KNa11 (space group P6/mmm)
functional: DFT (r2SCAN)
principal EFG component V_zz at the K site: 1.76 ×10²¹ V/m²
K quadrupolar asymmetry parameter η_Q: 0.00
magnitude of the K quadrupole coupling constant: 2.57 MHz
max. NQR freq. (K): 1.28 MHz

V6PtSb (space group Pm-3)
functional: DFT (r2SCAN)
principal EFG component V_zz at the V site: 3.31 ×10²¹ V/m²
V quadrupolar asymmetry parameter η_Q: 0.03
magnitude of the V quadrupole coupling constant: 4.17 MHz
max. NQR freq. (V): 0.893 MHz
principal EFG component V_zz at the Sb site: 0.96 ×10²¹ V/m²
Sb quadrupolar asymmetry parameter η_Q: 0.08

EuH2SiO4 (space group I-42d)
functional: DFT (r2SCAN)
principal EFG component V_zz at the Eu site: -3.93 ×10²¹ V/m²
Eu quadrupolar asymmetry parameter η_Q: 0.00
magnitude of the Eu quadrupole coupling constant: 85.9 MHz
max. NQR freq. (Eu): 25.8 MHz
principal EFG component V_zz at the H site: 0.35 ×10²¹ V/m²
H quadrupolar asymmetry parameter η_Q: 0.27

Ti2FeNi (space group P4/mmm)
functional: DFT (r2SCAN)
principal EFG component V_zz at the Ti site: 1.16 ×10²¹ V/m²
Ti quadrupolar asymmetry parameter η_Q: 0.65
magnitude of the Ti quadrupole coupling constant: 6.94 MHz
max. NQR freq. (Ti): 1.42 MHz
principal EFG component V_zz at the Fe site: -1.93 ×10²¹ V/m²
Fe quadrupolar asymmetry parameter η_Q: 0.00